Calculated properties

Cs$_5$CuBi$_2$ (space group R-3m) | PBEsol | volume of the unit cell (hexagonal axes) 1067 Å³ | number of atoms in the cell 24
brannerite-type MgV$_2$O$_6$ | r2SCAN | volume of the unit cell 202.3 Å³ | number of formula units Z 2 | volume per atom 11.24 Å³
Cd$_2$SeTe (space group P-4m2) | Stillinger-Weber (force field) | volume of the unit cell 122.9 Å³ | number of formula units Z 1 | volume per atom 30.73 Å³
SrZrTeO$_6$ (space group P312) | PBEsol | volume of the unit cell (9 atoms) 133.3 Å³
BaAu (space group Pnma) | LDA | volume of the unit cell (8 atoms) 245.8 Å³
MnFePd$_6$ (space group P4/mmm) | r2SCAN | volume of the unit cell (Z = 1) 116.9 Å³
NiN (space group F-43m) | PET-OMat-S (machine-learned potential) | volume of the unit cell 80.44 Å³ | number of atoms in the cell 8
FePtNiCu (space group I-4m2) | MS1 | volume of the unit cell (8 atoms) 97.83 Å³ | volume per atom 12.23 Å³
Mn2Co2RhAs (space group P-3m1) | r2SCAN | volume of the unit cell 75.24 Å³ | number of formula units Z 1
Sc$_2$AlCrS$_6$ (space group R3) | r2SCAN | volume of the unit cell (hexagonal axes, 30 atoms) 573.9 Å³
Nb2WSi2 (space group P4/mbm) | LDA | volume of the unit cell (10 atoms) 149.4 Å³ | volume per atom 14.94 Å³
ZrPtSi (space group Pnma) | PBE | volume of the unit cell (12 atoms) 198.2 Å³
K$_2$Mg$_3$SiP$_4$ (space group C222) | LAK | volume of the unit cell (Z = 2) 484.2 Å³
RbLuO$_2$ (space group P6$_3$/mmc) | r2SCAN | volume of the unit cell (8 atoms) 129.6 Å³
TiNbAl2 (space group P4/mmm) | OFR2 | volume of the unit cell (4 atoms) 64.22 Å³
petzite (AuAg3Te2) | r2SCAN+rVV10 | volume of the unit cell 1114 Å³ | number of formula units Z 8
LaPdGeP (space group P4/nmm) | optPBE-vdW | volume of the unit cell 175.4 Å³ | number of atoms in the cell 8
MgZrAuZn (space group F-43m) | PBEsol | volume of the unit cell (16 atoms) 283.8 Å³
Ba5Ca (space group P63/mmc) | r2SCAN | volume of the unit cell 763.8 Å³ | number of formula units Z 2
Zr$_3$NiRhCuAl$_3$ (space group P-6) | r2SCAN | volume of the unit cell 148.8 Å³ | number of formula units Z 1
Cr$_2$VBO$_6$ (space group Pnma) | r2SCAN | volume of the unit cell 372.8 Å³ | number of atoms in the cell 40
cavoite (CaV$_3$O$_7$) | r2SCAN+U | volume of the unit cell 573.3 Å³ | number of formula units Z 4
ZrSe$_2$I$_2$ (space group C2/m) | HSE06+D3 | volume of the unit cell 669.4 Å³ | number of formula units Z 4
TaPtSi (space group F-43m) | PET-OMat-S (machine-learned potential) | volume of the unit cell 214.9 Å³ | number of atoms in the cell 12
Re2IrB6 (space group Pmmn) | r2SCAN | volume of the unit cell 166.0 Å³ | number of atoms in the cell 18
KInTe2 (space group I4/mcm) | r2SCAN+rVV10 | volume of the unit cell (Z = 4) 545.6 Å³ | volume per atom 34.10 Å³
epsilon-Bi$_2$O$_3$ (space group Pccn) | PBE+D3(BJ) (remark: doubtful) | volume of the unit cell 348.9 Å³ | number of formula units Z 4 | volume per atom 17.45 Å³
Au | PBEsol | volume of the unit cell (4 atoms) 67.95 Å³
CdHgAs4 (space group F222) | r2SCAN | volume of the unit cell 617.8 Å³ | number of formula units Z 4 | volume per atom 25.74 Å³
Mn2GeSi (space group P21) | r2SCAN | volume of the unit cell 101.0 Å³ | number of formula units Z 2 | volume per atom 12.63 Å³
Y$_2$PtGe (space group P2$_1$/m) | r2SCAN | volume of the unit cell 182.8 Å³ | number of formula units Z 2 | volume per atom 22.85 Å³
Mg$_{30}$ZnNiO$_{32}$ (space group P4/mmm) | r2SCAN+U | volume of the unit cell 595.2 Å³ | number of formula units Z 1